[r2SCAN] cubic Ba2CaSeO6 (Fm-3m, No. 225), 600 K: cubic force at classical thermal amplitudes (% of harmonic) = 17, four-phonon percentage of the total scattering rate of heat-carrying phonons = 17, percent of lattice heat conduction due to interband phonon tunneling = 7